{"formula": "CuS", "sg": "F-43m", "xc": "PBEsol", "unit-cell volume [Å³]": 134.6, "number of formula units Z": 4}
{"formula": "Au1 Bi4 Pd1", "sg": "#14", "xc": "PBEsol", "unit cell volume [Å³]": 315.8, "number of formula units Z": 2}
{"formula": "TaFe", "sg": "R-3m", "xc": "r2SCAN", "conventional cell volume (hexagonal axes, Z = 39) [Å³]": 1135}
{"formula": "Al1 Cr6 P1", "sg": "#200", "xc": "PBEsol", "conventional cell volume (Z = 1) [Å³]": 89.62, "volume per atom [Å³]": 11.20}
{"formula": "Cs3AcI6", "sg": "R-3", "xc": "PBE", "conventional cell volume (hexagonal axes) [Å³]": 3916, "number of formula units Z": 6}
{"formula": "Mn1 Nb2 S6 Ta1", "sg": "#182", "xc": "r²SCAN+rVV10", "volume of the conventional unit cell (20 atoms) [Å³]": 361.2}
{"formula": "Ag1 Ca1 Ga1", "sg": "#62", "xc": "r2SCAN", "conventional cell volume [Å³]": 262.6, "number of formula units Z": 4}
{"formula": "As2 Cl9 Cs3", "sg": "#164", "xc": "LDA", "volume of the conventional unit cell (14 atoms) [Å³]": 367.2, "volume per atom [Å³]": 26.23}